Computed values

When amorphous Sb46Se54 is calculated with r²SCAN with HSE06's shift (remark: a learned potential made the glass), the refractive index n at λ = 1550 nm is 3.748.

When glassy Ge36As18Te46 is calculated with r²SCAN with HSE06's shift (remark: a learned potential made the glass), the refractive index n at λ = 1550 nm is 4.497.

We ran r²SCAN with HSE06's shift on amorphous Ge12As7S81 (remark: a learned potential made the glass) and found that its refractive index n at λ = 1550 nm is 2.126.